{"compound": "CaHgSn2O6", "space_group": "Pmc21, No. 26", "system": "temperature: 300", "method": "Boltzmann equation in PET-MAD, on a structure that the potential relaxed and DFT didn't", "proportion of lattice thermal conductivity due to interband phonon tunnelling at 300 K (Boltzmann transport, machine-learned interatomic potential) [%]": 15, "4ph share of the total scattering rate of heat-carrying phonons at 300 K (phonon BTE with an ML potential) [%]": 10, "phonon MFP at 50% of cumulative κL at 300 K from the Boltzmann transport equation with an MLIP [nm]": 9.2}
{"compound": "LaSeI", "space_group": "P21/c", "system": "temperature: 300", "method": "Boltzmann equation in PET-MAD, on a structure that the potential relaxed and DFT didn't", "proportion of lattice thermal conductivity due to interband phonon tunnelling at 300 K (Boltzmann transport, machine-learned interatomic potential) [%]": 12, "4ph share of the total scattering rate of heat-carrying phonons at 300 K (phonon BTE with an ML potential) [%]": 8, "phonon MFP at 50% of cumulative κL at 300 K from the Boltzmann transport equation with an MLIP [nm]": 9.9}
{"compound": "NaLuO2", "space_group": "R-3m, No. 166", "system": "temperature: 300", "method": "Boltzmann equation in PET-MAD, on a structure that the potential relaxed and DFT didn't", "proportion of lattice thermal conductivity due to interband phonon tunnelling at 300 K (Boltzmann transport, machine-learned interatomic potential) [%]": 2, "4ph share of the total scattering rate of heat-carrying phonons at 300 K (phonon BTE with an ML potential) [%]": 9, "phonon MFP at 50% of cumulative κL at 300 K from the Boltzmann transport equation with an MLIP [nm]": 31.7}
{"compound": "DyScOS2", "space_group": "Pnma, No. 62", "system": "temperature: 300", "method": "Boltzmann equation in PET-OMat, on a structure that the potential relaxed and DFT didn't", "proportion of lattice thermal conductivity due to interband phonon tunnelling at 300 K (Boltzmann transport, machine-learned interatomic potential) [%]": 5, "4ph share of the total scattering rate of heat-carrying phonons at 300 K (phonon BTE with an ML potential) [%]": 5, "phonon MFP at 50% of cumulative κL at 300 K from the Boltzmann transport equation with an MLIP [nm]": 21.4}